Ba₆CaMg (No. 139) | r2SCAN | magnetic moment 0.00 μB per formula unit